{"compound": "BiO2 (bismuth dioxide)", "space_group": "P42/mnm, No. 136", "method": "r2SCAN", "formation energy relative to the convex hull [meV per atom]": 96, "E_coh [eV atom⁻¹]": 3.66, "density of states at the Fermi level [per eV per atom]": 0.35, "Sommerfeld parameter γ from the bare DOS at EF [×10⁻⁴ k_B/K per atom]": 0.99, "ρ_calc [g/cm3]": 8.70, "formation energy with SOC [eV atom⁻¹]": -0.838}
{"compound": "La3CO2", "space_group": "Immm, No. 71", "method": "r2SCAN", "formation energy relative to the convex hull [meV per atom]": 0.0, "E_coh [eV atom⁻¹]": 6.35, "density of states at the Fermi level [per eV per atom]": 0.26, "Sommerfeld parameter γ from the bare DOS at EF [mJ/(mol K²)]": 3.66, "ρ_calc [g/cm3]": 6.93}
{"compound": "Li2GaGeS4", "space_group": "Pmn21, No. 31", "method": "r2SCAN", "formation energy relative to the convex hull [meV per atom]": 96, "E_coh [eV atom⁻¹]": 3.64, "density of states at the Fermi level [per eV per atom]": 0.13, "Sommerfeld parameter γ from the bare DOS at EF [mJ/(mol K²)]": 2.48, "ρ_calc [g/cm3]": 2.85}
{"compound": "TiRhGa5", "space_group": "P4/mmm, No. 123", "method": "r2SCAN", "formation energy relative to the convex hull [meV per atom]": 19, "E_coh [eV atom⁻¹]": 3.93, "density of states at the Fermi level [per eV per atom]": 0.35, "Sommerfeld parameter γ from the bare DOS at EF [mJ/(mol K²)]": 5.74, "ρ_calc [g/cm3]": 7.43}
{"compound": "Ti2Ga3", "space_group": "Fdd2, No. 43", "method": "r2SCAN", "formation energy relative to the convex hull [meV per atom]": 8, "E_coh [eV atom⁻¹]": 4.08, "density of states at the Fermi level [per eV per atom]": 0.49, "Sommerfeld parameter γ from the bare DOS at EF [mJ/(mol K²)]": 5.75, "ρ_calc [g/cm3]": 6.51}
{"compound": "PtCd2Ga", "space_group": "P63/mmc, No. 194", "method": "r2SCAN", "formation energy relative to the convex hull [meV per atom]": 0.0, "E_coh [eV atom⁻¹]": 3.08, "density of states at the Fermi level [per eV per atom]": 0.18, "Sommerfeld parameter γ from the bare DOS at EF [mJ/(mol K²)]": 1.72, "ρ_calc [g/cm3]": 10.97, "formation energy with SOC [eV atom⁻¹]": -0.404}
{"compound": "Mg2RuB6", "space_group": "Pbam, No. 55", "method": "r2SCAN", "formation energy relative to the convex hull [meV per atom]": 0.0, "E_coh [eV atom⁻¹]": 5.48, "density of states at the Fermi level [per eV per atom]": 0.24, "Sommerfeld parameter γ from the bare DOS at EF [mJ/(mol K²)]": 5.04, "ρ_calc [g/cm3]": 4.24}
{"compound": "Cu2NbGe", "space_group": "P4/mmm, No. 123", "method": "r2SCAN", "formation energy relative to the convex hull [meV per atom]": 124, "E_coh [eV atom⁻¹]": 4.66, "density of states at the Fermi level [per eV per atom]": 0.38, "Sommerfeld parameter γ from the bare DOS at EF [mJ/(mol K²)]": 3.56, "ρ_calc [g/cm3]": 8.65}
{"compound": "HfTiAgAu", "space_group": "P4mm, No. 99", "method": "r2SCAN", "formation energy relative to the convex hull [meV per atom]": 39, "E_coh [eV atom⁻¹]": 4.64, "density of states at the Fermi level [per eV per atom]": 0.55, "Sommerfeld parameter γ from the bare DOS at EF [mJ/(mol K²)]": 5.16, "ρ_calc [g/cm3]": 12.14, "formation energy with SOC [eV atom⁻¹]": -0.320}
{"compound": "ThCr2Si2-type PrCo2Si2", "space_group": "I4/mmm, No. 139", "method": "r2SCAN", "formation energy relative to the convex hull [meV per atom]": 0.0, "density of states at the Fermi level [per eV per atom]": 0.50, "Sommerfeld parameter γ from the bare DOS at EF [mJ/(mol K²)]": 5.85, "ρ_calc [g/cm3]": 6.65, "total magnetic moment without the 4f contribution [μB per formula unit]": 0.00}
{"compound": "TiNiCu2", "space_group": "F-43m, No. 216", "method": "r2SCAN", "formation energy relative to the convex hull [meV per atom]": 82, "E_coh [eV atom⁻¹]": 4.43, "density of states at the Fermi level [per eV per atom]": 0.77, "Sommerfeld parameter γ from the bare DOS at EF [mJ/(mol K²)]": 7.24, "ρ_calc [g/cm3]": 7.91}
{"compound": "V6MnFe5", "space_group": "Immm, No. 71", "method": "r2SCAN", "formation energy relative to the convex hull [meV per atom]": 43, "E_coh [eV atom⁻¹]": 4.63, "density of states at the Fermi level [per eV per atom]": 0.64, "Sommerfeld parameter γ from the bare DOS at EF [mJ/(mol K²)]": 18.2, "ρ_calc [g/cm3]": 6.87}
{"compound": "FrW2O6", "space_group": "I41/amd", "method": "r²SCAN+U", "formation energy relative to the convex hull [meV per atom]": 9, "density of states at the Fermi level [per eV per atom]": 0.06, "Sommerfeld parameter γ from the bare DOS at EF [mJ/(mol K²)]": 1.26, "ρ_calc [g/cm3]": 8.21}
{"compound": "NiPt8Cu2", "space_group": "C2/m, No. 12", "method": "r2SCAN", "formation energy relative to the convex hull [meV per atom]": 38, "E_coh [eV atom⁻¹]": 5.36, "density of states at the Fermi level [per eV per atom]": 0.97, "Sommerfeld parameter γ from the bare DOS at EF [mJ/(mol K²)]": 25.2, "ρ_calc [g/cm3]": 18.37, "formation energy with SOC [eV atom⁻¹]": -0.090}
{"compound": "ScMnPt2", "space_group": "I4/mmm, No. 139", "method": "r2SCAN", "formation energy relative to the convex hull [meV per atom]": 35, "E_coh [eV atom⁻¹]": 5.67, "density of states at the Fermi level [per eV per atom]": 0.32, "Sommerfeld parameter γ from the bare DOS at EF [mJ/(mol K²)]": 3.00, "ρ_calc [g/cm3]": 12.62, "formation energy with SOC [eV atom⁻¹]": -0.989}
{"compound": "TaVMn", "space_group": "Imma, No. 74", "method": "r2SCAN", "formation energy relative to the convex hull [meV per atom]": 5, "E_coh [eV atom⁻¹]": 5.46, "density of states at the Fermi level [per eV per atom]": 0.51, "Sommerfeld parameter γ from the bare DOS at EF [mJ/(mol K²)]": 3.63, "ρ_calc [g/cm3]": 11.16, "formation energy with SOC [eV atom⁻¹]": -0.175}